Computed values

Compound, Symmetry, System, Functional, Remark, Result, experiment
Sc8C2N2Se3S, "C2/m, #12", -, r2SCAN, -, density 4.515 g/cm³; mean distance to the nearest neighbour 2.415 Å; lattice constant a 11.98 Å; lattice constant b 6.926 Å; lattice constant c 7.237 Å; β of the conventional cell 123.5 °, -
AgCuAl2Se4, "I-42m, #121", -, PET-MAD-S 1.6+D3(BJ) (machine-learned potential), -, lowest optical phonon at the zone centre (negative if imaginary) 55.97 cm⁻¹, -
Fr3IBr2, P-3m1, -, r2SCAN + spin-orbit coupling, -, valence spin splitting 0.00 meV; valence spin splitting coefficient α 0.00 eV Å; conduction spin splitting 0.00 meV; conduction spin splitting coefficient α 0.00 eV Å, -
Ti4CrCN4, "R-3m, #166", -, PBEsol+DMFT, -, largest lasting moment of a d shell in the paramagnet 1.957 μB; largest instantaneous moment of a d shell 2.469 μB, -
Nd2NCl2F, Ibam, -, r2SCAN, -, distance to the next valence band 0.30 eV, -
Sr5Bi2Te2S6, "P-3m1, #164", -, r2SCAN+rVV10, -, mean electron effective mass 0.27 electron masses, -
WO3, P63/mcm, -, r2SCAN, -, formation energy -2.30 eV per atom, "WO3 (monoclinic, P21/c): formation enthalpy -842.7 kJ/mol (298 K)"
β-YF3, -, Ca_Y, DD-RSH-CAM, further charges may be stable, emission width at 300 K (electron capture at charge 0) 0.85 eV, -
AgCu4(AsO4)3, "C2/c, #15", -, r2SCAN, -, "rms displacement at 298 K (Ag, a) 0.151 Å; rms displacement at 298 K (Ag, b) 0.120 Å; rms displacement at 298 K (Ag, c) 0.150 Å; rms displacement at 298 K (Cu, a) 0.083 Å; rms displacement at 298 K (Cu, b) 0.073 Å; rms displacement at 298 K (Cu, c) 0.126 Å", -
MgIn2, "Cmcm, #63", -, r2SCAN, -, resistivity times mean free path along worst axis 10.1 ×10⁻¹⁶ Ω m², -
Sc5Ni2, "Ibam, #72", -, r2SCAN, -, resistivity times mean free path along worst axis 38.2 ×10⁻¹⁶ Ω m², -
TiSe5, "Cmcm, #63", -, r2SCAN + spin-orbit coupling, "The undoped crystal's own electrons and holes change the coefficient by 10 μV/K or more up to 10¹⁹ per cm³ at 300 K, up to 10¹⁹ at 600 K and up to 10²⁰ at 900 K, and the second set's often at heavier doping and lower temperature too. Those values, of which some even have their sign reversed, hang on the gap, and on giving electrons and holes the same relaxation time. r2SCAN usually makes a gap too narrow", undoped Seebeck coefficient with scattering by density of states (300 K) 92 μV/K; undoped Seebeck coefficient with scattering by density of states (600 K) 103 μV/K; undoped Seebeck coefficient with scattering by density of states (900 K) 95 μV/K, -